## PtF2 (No. 14)
r2SCAN results
unit cell volume (Z = 2): 87.36 Å³
volume per atom: 14.56 Å³

## CaMgZn2Se4 (No. 1)
MACE-MPA-0 (machine-learned potential) results
unit cell volume (Z = 2): 445.2 Å³

## CaCuTeI (No. 156)
HSE06+D3 results
unit cell volume (4 atoms): 113.3 Å³

## CaSiCl6 (Fm-3m)
PBEsol results
unit cell volume: 943.4 Å³
number of atoms in the cell: 32

## C8H8N6O3 (No. 2)
r2SCAN+rVV10 results
unit cell volume: 459.5 Å³
number of formula units Z: 2

## Ca2MgH6 (No. 164)
PBEsol results
unit cell volume (9 atoms): 90.63 Å³

## Li2TaNbO6 (No. 146)
r2SCAN results
unit cell volume (hexagonal axes): 316.2 Å³
number of atoms in the cell: 30
volume per atom: 10.54 Å³

## Mn4FeNi3 (No. 42)
MACE-MPA-0 (machine-learned potential) results
unit cell volume (Z = 4): 354.0 Å³
volume per atom: 11.06 Å³

## GaAl3P2Sb2 (No. 38)
HSE06 results
unit cell volume: 392.9 Å³
number of atoms in the cell: 16

## LiSc3O4 (No. 221)
r2SCAN results
unit cell volume: 82.88 Å³
number of atoms in the cell: 8
volume per atom: 10.36 Å³

## scheelite-type AgTcO4 (I41/a)
r2SCAN+rVV10 results
unit cell volume (24 atoms): 314.9 Å³
volume per atom: 13.12 Å³

## Li2BaPt2 (No. 164)
PBE results
unit cell volume (Z = 1): 118.1 Å³